Simulation summary

WCaB3 (space group P2_1/m, no. 11) by DFT (r2SCAN) => elastic stiffness C46 13.0 GPa
Li2CN2 (space group I4/mmm, no. 139) by DFT (r2SCAN) => elastic stiffness C11 65.9 GPa, elastic stiffness C12 31.0 GPa, elastic stiffness C13 44.0 GPa, elastic stiffness C33 147 GPa, elastic stiffness C44 5.9 GPa, elastic stiffness C66 35.7 GPa
Zn7S2O18H10 (space group P-1, no. 2) by DFT (r2SCAN) => elastic stiffness C45 3.8 GPa, elastic stiffness C46 0.5 GPa, elastic stiffness C56 -5.5 GPa
Na3LiZr2Se6 (space group C2/m) by DFT (r2SCAN) => elastic stiffness C11 83.7 GPa, elastic stiffness C12 24.2 GPa, elastic stiffness C13 20.9 GPa, elastic stiffness C22 83.6 GPa, elastic stiffness C23 21.6 GPa, elastic stiffness C33 68.5 GPa
C10H9BrCuNS (space group P-1, no. 2) by r2SCAN+rVV10 => elastic stiffness C24 4.7 GPa, elastic stiffness C25 1.3 GPa, elastic stiffness C26 0.7 GPa, elastic stiffness C34 6.0 GPa, elastic stiffness C35 2.9 GPa, elastic stiffness C36 0.9 GPa
ScMnN2 (space group C2/m, no. 12) by DFT (r2SCAN) (remark: elastically unstable) => elastic stiffness C46 -207 GPa
Co2Mg3O7 (space group Cmc2_1, no. 36) by r2SCAN+U and HSE06 => elastic stiffness C44 108 GPa, elastic stiffness C55 96.8 GPa, elastic stiffness C66 100 GPa
ZnSr2Ba (space group I4/mmm, no. 139) by DFT (r2SCAN) => elastic stiffness C11 27.6 GPa, elastic stiffness C12 10.9 GPa, elastic stiffness C13 8.5 GPa, elastic stiffness C33 26.9 GPa, elastic stiffness C44 9.6 GPa, elastic stiffness C66 16.1 GPa
CrPSe4 (space group P-1, no. 2) by r2SCAN+rVV10 => elastic stiffness C45 1.1 GPa, elastic stiffness C46 0.0 GPa, elastic stiffness C56 -5.0 GPa
Sc4SiAsTe2 (space group P2/m) by DFT (r2SCAN) => elastic stiffness C11 141 GPa, elastic stiffness C12 39.3 GPa, elastic stiffness C13 48.4 GPa, elastic stiffness C22 140 GPa, elastic stiffness C23 49.0 GPa, elastic stiffness C33 128 GPa
C4H10Bi (space group P2_1/c, no. 14) by r2SCAN+rVV10 => elastic stiffness C46 0.6 GPa
Ga4Ir3 (space group R-3m, no. 166) by DFT (r2SCAN) => elastic stiffness C11 311 GPa, elastic stiffness C12 157 GPa, elastic stiffness C13 145 GPa, elastic stiffness C33 296 GPa, elastic stiffness C44 43.6 GPa, elastic stiffness C14 -1.6 GPa
Au2Sr2Ba3 (space group C2/m, no. 12) by DFT (r2SCAN) => elastic stiffness C44 10.6 GPa, elastic stiffness C55 7.7 GPa, elastic stiffness C66 9.8 GPa, elastic stiffness C15 2.8 GPa, elastic stiffness C25 -1.6 GPa, elastic stiffness C35 0.1 GPa
Ni2Ce3B2N3 (space group I4/mmm, no. 139) by DFT (r2SCAN) => elastic stiffness C11 254 GPa, elastic stiffness C12 122 GPa, elastic stiffness C13 95.3 GPa, elastic stiffness C33 300 GPa, elastic stiffness C44 92.0 GPa, elastic stiffness C66 121 GPa
SnLa6Sb2Te3 (space group C2/m, no. 12) by r2SCAN+rVV10 => elastic stiffness C44 61.5 GPa, elastic stiffness C55 25.1 GPa, elastic stiffness C66 21.2 GPa, elastic stiffness C15 19.1 GPa, elastic stiffness C25 -9.6 GPa, elastic stiffness C35 -7.5 GPa
C10H12N2O4Zn (space group P2/c, no. 13) by r2SCAN+rVV10 => elastic stiffness C44 11.3 GPa, elastic stiffness C55 24.3 GPa, elastic stiffness C66 9.6 GPa, elastic stiffness C15 -14.6 GPa, elastic stiffness C25 -7.4 GPa, elastic stiffness C35 -9.9 GPa
AuZr4C2Sb (space group P-6m2, no. 187) by DFT (r2SCAN) => elastic stiffness C11 208 GPa, elastic stiffness C12 120 GPa, elastic stiffness C13 106 GPa, elastic stiffness C33 245 GPa
AgBSe2 (space group P-1, no. 2) by r2SCAN+rVV10 => elastic stiffness C24 1.0 GPa, elastic stiffness C25 2.3 GPa, elastic stiffness C26 -6.2 GPa, elastic stiffness C34 3.4 GPa, elastic stiffness C35 -0.1 GPa, elastic stiffness C36 1.5 GPa
ZnCdO2 (space group P2_1, no. 4) by DFT (r2SCAN) => elastic stiffness C46 0.3 GPa
Pd2La2AsPO2 (space group P4mm, no. 99) by DFT (r2SCAN) => elastic stiffness C11 180 GPa, elastic stiffness C12 57.9 GPa, elastic stiffness C13 70.6 GPa, elastic stiffness C33 107 GPa, elastic stiffness C44 38.2 GPa, elastic stiffness C66 51.1 GPa
W2LuKO8 (space group C2/c, no. 15) by DFT (r2SCAN) => elastic stiffness C46 -20.0 GPa
CoNdSi (space group P4/nmm, no. 129) by DFT (r2SCAN) => elastic stiffness C11 167 GPa, elastic stiffness C12 25.1 GPa, elastic stiffness C13 52.2 GPa, elastic stiffness C33 65.9 GPa, elastic stiffness C44 34.6 GPa, elastic stiffness C66 87.6 GPa
Ta6VPd (space group I4/mmm) by DFT (r2SCAN) => elastic stiffness C11 291 GPa, elastic stiffness C12 128 GPa, elastic stiffness C13 172 GPa, elastic stiffness C33 268 GPa, elastic stiffness C44 77.1 GPa, elastic stiffness C66 65.6 GPa
Sc4CuZn2Ga (space group R-3m) by DFT (r2SCAN) => elastic stiffness C11 167 GPa, elastic stiffness C12 55.1 GPa, elastic stiffness C13 39.1 GPa, elastic stiffness C33 177 GPa, elastic stiffness C44 43.7 GPa, elastic stiffness C14 -21.2 GPa
ZnCuPt2 (space group I4/mmm, no. 139) by DFT (r2SCAN) => elastic stiffness C11 282 GPa, elastic stiffness C12 169 GPa, elastic stiffness C13 184 GPa, elastic stiffness C33 220 GPa, elastic stiffness C44 93.8 GPa, elastic stiffness C66 100 GPa
Ga2Ni9Ta (space group P4/mmm, no. 123) by DFT (r2SCAN) => elastic stiffness C11 306 GPa, elastic stiffness C12 172 GPa, elastic stiffness C13 175 GPa, elastic stiffness C33 292 GPa, elastic stiffness C44 138 GPa, elastic stiffness C66 131 GPa
Sn2Pd9V (space group P4/mmm, no. 123) by DFT (r2SCAN) => elastic stiffness C11 238 GPa, elastic stiffness C12 138 GPa, elastic stiffness C13 138 GPa, elastic stiffness C33 237 GPa, elastic stiffness C44 80.7 GPa, elastic stiffness C66 82.5 GPa
β-Ni3Sb (space group Fm-3m, no. 225) by DFT (r2SCAN) (remark: elastically unstable) => elastic stiffness C11 178 GPa, elastic stiffness C12 191 GPa, elastic stiffness C44 104 GPa
Nb3CoSe8 (space group Pmm2, no. 25) by r2SCAN+rVV10 => elastic stiffness C44 11.9 GPa, elastic stiffness C55 47.6 GPa, elastic stiffness C66 11.9 GPa
SbTe5 (space group P2/m, no. 10) by r2SCAN+rVV10 => elastic stiffness C11 42.2 GPa, elastic stiffness C12 52.8 GPa, elastic stiffness C13 36.2 GPa, elastic stiffness C22 78.4 GPa, elastic stiffness C23 31.8 GPa, elastic stiffness C33 52.8 GPa
Cs2NaVO4 (space group P21/m) by DFT (r2SCAN) => elastic stiffness C44 16.2 GPa, elastic stiffness C55 20.7 GPa, elastic stiffness C66 8.1 GPa, elastic stiffness C15 1.5 GPa, elastic stiffness C25 1.2 GPa, elastic stiffness C35 4.5 GPa
Y3Zn9Si2 (space group Immm) by DFT (r2SCAN) => elastic stiffness C44 66.2 GPa, elastic stiffness C55 61.3 GPa, elastic stiffness C66 68.1 GPa